Computed values

r2SCAN gives As2O5 (diarsenic pentoxide) (#92) a vibrational contribution to the entropy at 50 K of 5.6 J/(mol K), a vibrational contribution to the entropy at 100 K of 22.4 J/(mol K), a vibrational contribution to the entropy at 200 K of 66.5 J/(mol K), a vibrational contribution to the entropy at 298 K of 107.8 J/(mol K), a vibrational contribution to the entropy at 600 K of 205.1 J/(mol K) and a vibrational contribution to the entropy at 1000 K of 287.7 J/(mol K). Measurements on As2O5 (P212121) find a standard entropy of 105.4 J/(mol K).